crystal; space group; method; remark; result
FeCsO2; #46; r2SCAN+U; -; total spin moment per formula unit 0.00 μB
Cu3Co; #139; DFT (PBE); another spin order may be lower; total spin moment per formula unit 1.44 μB
Ga3PtBa; #107; r2SCAN+rVV10; -; total spin moment 0.00 μB/formula unit
SnOsMn2; #216; DFT (PBEsol); "doubtful; another spin order may be lower"; net magnetic moment per f.u. 2.01 μ_B
RuZrSr2O6; #123; AM05; "not the ground state; doubtful"; net moment per formula unit 1.12 μB
Cd3Li8; #166; r2SCAN meta-GGA; -; magnetic moment per formula unit 0.00 μB
AgGdSe2; #109; r2SCAN+rVV10; -; net moment per formula unit 0.00 μB
ZnRh5Mn2B2; #127; r2SCAN meta-GGA; -; net moment per formula unit 0.00 μB
hexagonal Mn5Si3; -; r2SCAN+D4; -; total magnetic moment 13.93 μB per formula unit
Sn2Co4MnTi; #129; v2-sregTM; another spin order may be lower; magnetic moment 7.00 μB per formula unit
Ba4Ni4CrO3(PO4)(P2O7)3; P1; r2SCAN+U; the magnetic order is undecided; magnetic moment 3.00 μB per formula unit
ZnNa2Si3O8; #4; HSE06 hybrid DFT; -; net magnetic moment 0.00 μB per formula unit